DFT results

Formula	Space group	Functional	Real dielectric function ε_1(633 nm)	Imaginary part of the dielectric function at 633 nm
YZrAu4	P4/mmm	r²SCAN	6.4	23
CrN	P63/mmc	r²SCAN	14	13